First-principles data

At the r²SCAN+rVV10 level, ScInS3 (space group Cmc21) (temperature: 300 K) shows a cubic force at classical thermal amplitudes (% of harmonic) of 20, a % of heat-carrying phonon scattering from 4ph processes of 12 and a 100 × κC/(κP + κC) of 2. At the r²SCAN+rVV10 level, RbAgI4 (space group C2/m) shows a conduction-band effective mass at 2° from [101] of 0.19 m₀, an electron effective mass along b of 4.9 m₀ and a conduction-band effective mass at 12° from [10−1] of 6.6 m₀. According to DFT-r2SCAN, Ta3Zr3VBi2 (space group P-62m) has a density of states N(E) averaged over approximately EF ± 0.2 eV of 0.881 states/eV per atom. According to r²SCAN+rVV10, the Ag(100) [Fm-3m]/Mg2SiO4(101) [Pnma] interface, fit 2 has a shortest interatomic distance across the interface of 2.27 angstrom and an interface dipole (ID) of 1.01 eV. According to DFT-r2SCAN, RuCu4Zn5 (space group Pmmm) has an electron occupation of the 4d subshell per ruthenium atom of 7.8, a Ru 4d-band center vs. EF (occupied states) of -2.14 eV, an electron occupation of the 3d subshell per copper atom of 9.8, a Cu 3d-band center vs. EF (occupied states) of -3.40 eV, an electron occupation of the 3d subshell per zinc atom of 10 and a Zn 3d-band center vs. EF (occupied states) of -7.62 eV. At the DFT-r2SCAN level, niobium arsenide (space group I41md) shows an elastic shear modulus of 97 GPa and a modulus of elasticity of 245 GPa. According to DFT-HSE06, aluminum monotelluride (space group Fm-3m) has a density of states N(E) averaged over approximately EF ± 0.2 eV of 0.436 states/eV per atom and a Fermi velocity averaged over the Fermi surface of 9.839 10⁵ m/s. At the DFT-r2SCAN level, Mg3InGa (space group P21/m) shows an unscreened free-carrier plasma energy ħω_p of 7.12 eV, a smallest principal Drude plasma energy ħω_p of 6.73 eV, a lowest volume plasmon energy Ep of 11.95 eV, a LSPR quality factor −ε′/ε″ (λ = 633 nm) of 1.5, a solar absorptivity of the opaque material of 15 % and a VLT (10 nm film) of 13 %. At the r²SCAN+rVV10 level, C12H8CuI2N2O4 (space group P21/c) shows a net magnetization of 0.00 Bohr magnetons per atom. According to DFT-r2SCAN, Y3Pt12Sb (space group P4/mmm) has an interband part of Im ε(ω) at a photon energy of 3 eV of 20 and an interband part of Im ε(ω) at a photon energy of 5 eV of 10. According to DFT-r2SCAN, Ni9PtGe2 (space group P4/mmm) has a Vzz(Ge) of -0.51 ×10²¹ V/m², a germanium electric field gradient (EFG) asymmetry parameter of 0.00, a magnitude of the Ge quadrupole coupling constant of 2.40 MHz and a position of the highest-frequency peak in the germanium NQR spectrum of 0.401 MHz. According to r²SCAN + SOC, electrons in GaAlP2 (space group R3m) has a largest ratio of power factor to scattering time at 300 K of 13 ×10¹⁰ W/(m K² s), a largest ratio of power factor to scattering time at 600 K of 44 ×10¹⁰ W/(m K² s) and a largest ratio of power factor to scattering time at 900 K of 90 ×10¹⁰ W/(m K² s). At the r²SCAN+rVV10 level, ordered Ba0.5Sr0.5SbAs (space group Pm) shows an unscreened free-carrier plasma energy ħω_p of 2.77 eV, a smallest principal Drude plasma energy ħω_p of 1.07 eV, a lowest volume plasmon energy Ep of 12.39 eV, a LSPR quality factor −ε′/ε″ (λ = 633 nm) of 0.21, a solar absorptivity of the opaque material of 54 % and a VLT (10 nm film) of 39 %. According to r²SCAN shifted to the HSE06 gap + SOC, KPbBrF2 (space group Cmcm) has an energy at which direct absorption first reaches 1 per micrometre of 4.78 eV, a computed absorption onset relative to the band gap of 0.12 eV, an energy at which direct absorption first reaches 10 per micrometre of 4.83 eV, a direct-transition absorption coefficient α(589 nm) of 0.00 per μm and an ideal solar cell efficiency for a 0.5 μm thick absorber with direct absorption only of 0.0 %. At the r²SCAN+rVV10 level, the (0 1 0) CrWSiO8 surface (space group C2221) shows a surface ionization energy (IE) calculated with a semilocal XC functional of 8.89 eV and a surface EA (semi-local DFT) of 7.21 eV. According to DFT-r2SCAN, Sc3Te (space group P21/m) has a free-carrier plasma frequency of 1.69 eV, a r.m.s. Fermi speed of 2.28 ×10⁵ m/s, a ρλ of 41.3 ×10⁻¹⁶ Ω m², an ωp,min of 0.90 eV, a plasma frequency along the direction where it is highest of 2.59 eV and a ρλ along the most favorable axis of 18.2 ×10⁻¹⁶ Ω m².